Calculated properties

## Pm3Yb3TlPbN2 [R-3m]
r2SCAN+rVV10 results
volume of the unit cell (hexagonal axes): 692.4 Å³
number of atoms in the cell: 30

## B1 AgCl
PBE results
volume of the unit cell: 176.1 Å³
number of atoms in the cell: 8
volume per atom: 22.01 Å³

## Si2N2O [Cmc2_1]
LDA results
volume of the unit cell: 234.8 Å³
number of formula units Z: 4

## MgKPO4 [P2_1/c]
r²SCAN results
volume of the unit cell (56 atoms): 826.0 Å³

## As2P2S4 [C2/c]
r²SCAN results
volume of the unit cell (Z = 4): 846.4 Å³

## NbLaSr2O6 [R-3]
MACE-MPA-0+D3(BJ) (machine-learned potential) results
volume of the unit cell (hexagonal axes): 460.7 Å³
number of atoms in the cell: 30

## CdAlB4 [Immm]
r²SCAN results
volume of the unit cell: 118.0 Å³
number of formula units Z: 2

## AuBe2 [Fd-3m]
N12 results
volume of the unit cell: 261.9 Å³
number of formula units Z: 8

## Al2Ca [Imma]
r²SCAN results
volume of the unit cell (12 atoms): 271.3 Å³
volume per atom: 22.61 Å³

## HfBi2SrS6 [R3]
r²SCAN results
volume of the unit cell (hexagonal axes, Z = 3): 793.0 Å³

## Cu3Au-type Mn3Ge
optB86b-vdW results
volume of the unit cell: 47.60 Å³
number of atoms in the cell: 4

## YLaAsTe [R3m]
r2SCAN+rVV10 results
volume of the unit cell (hexagonal axes): 347.9 Å³
number of atoms in the cell: 12

## Hg2Cd4SeTe5 [P3m1]
LDA results
volume of the unit cell (12 atoms): 379.9 Å³

## Hg5Pb3Se8 [P3m1]
PBEsol results
volume of the unit cell: 514.5 Å³
number of atoms in the cell: 16
volume per atom: 32.15 Å³

## Si2CN4 [Aea2]
MACE-MPA-0 (machine-learned potential) results
volume of the unit cell (Z = 4): 381.8 Å³

## AgNb [Pmma]
PET-OMAD-S (machine-learned potential) results
volume of the unit cell: 68.09 Å³
number of atoms in the cell: 4
volume per atom: 17.02 Å³

## CuBaB2O5 [C2]
r²SCAN results
volume of the unit cell: 236.9 Å³
number of formula units Z: 2

## PtNa2 [P6_3/mmc]
PBE results
volume of the unit cell: 129.6 Å³
number of formula units Z: 2

## AgSbTe2 [Amm2]
r²SCAN results
volume of the unit cell (8 atoms): 223.7 Å³

## SiO2 [Cc]
HSE06 results
volume of the unit cell: 375.8 Å³
number of atoms in the cell: 24

## NaO [P4_2/mnm]
HSE06 results
volume of the unit cell (8 atoms): 121.9 Å³

## PdAg6Cl8 [Fm-3m]
r²SCAN results
volume of the unit cell (Z = 4): 1347 Å³
volume per atom: 22.45 Å³

## Cr3Si [Fm-3m]
LDA results
remark: doubtful
volume of the unit cell (Z = 4): 175.1 Å³

## In2NaRbSi2 [P4mm]
PET-OMat-S (machine-learned potential) results
volume of the unit cell: 177.9 Å³
number of formula units Z: 1

## Cs2Te [Fm-3m]
r2SCAN+rVV10 results
volume of the unit cell: 695.5 Å³
number of formula units Z: 4

## NpLi2O3 [Cmmm]
r²SCAN results
volume of the unit cell: 150.2 Å³
number of formula units Z: 2
volume per atom: 12.52 Å³

## PbBrF [P4/nmm]
r²SCAN results
volume of the unit cell: 135.2 Å³
number of formula units Z: 2

## GeZr2O6 [Immm]
SevenNet-0 (machine-learned potential) results
volume of the unit cell (Z = 2): 193.6 Å³

## PbSnGe2Se4 [P4/mmm]
LDA results
volume of the unit cell (Z = 1): 192.8 Å³

## HfSi4C4Sn [Cm]
PBEsol results
volume of the unit cell: 271.9 Å³
number of atoms in the cell: 20
volume per atom: 13.60 Å³

## PbCaS2 [P4/mmm]
PBE results
volume of the unit cell: 101.2 Å³
number of formula units Z: 1

## Pd2Nb3Ta3 [R32]
PBEsol results
volume of the unit cell (hexagonal axes): 405.4 Å³
number of formula units Z: 3